Simulation summary

According to r2SCAN, GaCdRh2 in P4/mmm has a formation energy of -0.51 eV per atom.
According to HSE06, AlGa2BP4 in P3m1 (biaxially strained by +3% in the (10-10) plane, cell otherwise fixed) has a lowest optical phonon frequency at Γ (imaginary shown as negative) of 77.13 cm^-1.
According to r2SCAN with HSE06 band edges, the point defect Er_Li in LiZn(CO3)(OH) in Pmn21 (at the defect's most favorable μ limit) (remark: further charges may be stable) has a formation energy in the +2 charge state with the Fermi level at the valence band maximum of -2.84 eV, a formation energy in the +1 charge state with the Fermi level at the valence band maximum of 1.34 eV and a formation energy in the 0 charge state with the Fermi level at the valence band maximum of 5.62 eV.
At the r2SCAN + spin-orbit coupling level, electrons in quartz-type boron orthophosphate in P3121 shows a Seebeck coefficient (1e+18 cm⁻³ doping, 900 K) of -560 μV/K, a Seebeck coefficient (1e+19 cm⁻³ doping, 900 K) of -363 μV/K and a Seebeck coefficient (1e+20 cm⁻³ doping, 900 K) of -177 μV/K.